DFT results

According to r2SCAN+rVV10, triclinic NbBr3F6 (P-1, #2) has a formation energy per atom of -2.1 eV/atom.
According to DFT-r2SCAN, tetragonal SmRe4Si2 (P4_2/mnm, #136) has a formation energy per atom of -0.5 eV/atom.
According to DFT-r2SCAN, tetragonal LiBaSF (P4/nmm, #129) has a formation energy per atom of -2.8 eV/atom.
According to RPA@r2SCAN, MgTi2B6 (P6/mmm) has a formation energy per atom of -0.7 eV/atom.